First-principles data

Task: estimate the DFT-r2SCAN result for HfVB3 (space group Cmcm, orthorhombic).
Answer: unit cell volume (Z = 4) 192.0 Å³

Q: What does DFT-r2SCAN give for chalcopyrite-type LiPN2?
A: The unit cell volume (Z = 4) is 148.6 Å³.

Q: What does DFT-r2SCAN give for BaSr2Ti3O9 (space group P4/mmm)?
A: The unit cell volume is 183.7 Å³ and the number of atoms in the cell is 15.

Q: What does r2SCAN+U give for V2SiO4 (space group Fd-3m, cubic)?
A: The unit cell volume (56 atoms) is 559.4 Å³.